At the r²SCAN+U level, BiFeO3 (space group R3m, no. 160) shows a B/G of 3.07, a speed of longitudinal sound waves of 4.30 km/s, a shear sound velocity of 2.05 km/s, a Debye-averaged speed of sound of 2.30 km/s, a T_Debye of 292 K and a κL,min of 0.85 W/(m K).
At the DFT-HSE06 level, Ga on As's site next to Si on As's site in zinc-blende GaAs (space group F-43m) (remark: shallow levels aren't counted) shows a highest thermodynamically stable charge state of 1 e and a most negative stable charge state of -3 e.
According to r²SCAN shifted to the HSE06 gap, Na3YNp2S6 (space group C2/m, no. 12) has a computed absorption edge offset above Eg of 0.23 eV, a direct absorption onset at α = 10 μm⁻¹ of 2.03 eV, a coefficient of direct absorption for 589 nm light of 11 per μm and an ideal solar cell efficiency for a 0.5 μm thick absorber with direct absorption only of 23.0 %.
At the r²SCAN+rVV10 level, a P4/nmm WO3 (001)/Cmcm Ta3N5 (110) stack shows an ideal work of separation of 0.67 J/m^2, a shortest distance across the interface of 2.15 Å and a dipole-induced potential shift at the interface of 0.43 eV.
According to DFT-r2SCAN, Ca2MgPt7P3 (space group I-4m2, no. 119) has a L* value of 79, a colour parameter a* of 2, a b* (CIELAB color) of 6 and a metric chroma C*ab of 6.
According to DFT-r2SCAN, Mg4Pd5Cu (space group P4/mmm, no. 123) has a reflectivity for light of wavelength 450 nm of 55 %, a reflectivity for light of wavelength 550 nm of 61 %, a reflectivity for light of wavelength 633 nm of 69 % and a reflectivity for light of wavelength 650 nm of 70 %.
According to DFT-PBEsol, La4S2TeSeH4 (space group C2/m, no. 12) (+0.8% biaxial strain parallel to (001)) has a frequency of the lowest Γ-point optical mode (negative values denote imaginary frequencies) of 81.58 cm^-1, a mean high-frequency relative permittivity of 8.507 and a directionally averaged long-wavelength refractive index of 2.917.
According to r²SCAN+rVV10, RbAgZrSe2S (space group P2_1/m, no. 11) has a cell volume per atom of 25.6 Å^3/atom.
At the DFT-r2SCAN level, LaPt2Sn (space group P6_3/mmc, no. 194) shows a wavelength of the reflectance dip of 560 nm and a minimum reflectance of the dip of 32 %.
At the BEEF-vdW level, B5N2P2As (space group I-4m2, no. 119) shows a bulk elastic modulus of 191 GPa.
At the DFT-r2SCAN level, Mg2BN2Br (space group C2/c, no. 15) shows an rms displacement u_rms of Mg along [100] at T = 298 K of 0.116 Å, an rms vibrational amplitude of Mg in the b direction at 298 K of 0.096 Å, a √⟨u_c²⟩ of Mg at 298 K of 0.098 Å, an rms displacement u_rms of B along [100] at T = 298 K of 0.081 Å, an rms vibrational amplitude of B in the b direction at 298 K of 0.089 Å and a √⟨u_c²⟩ of B at 298 K of 0.094 Å.
At the PET-MAD-S 1.6 (machine-learned potential) level, RaSr2Pb6As6 (space group P-31m) shows a formation energy of -0.51 eV per atom.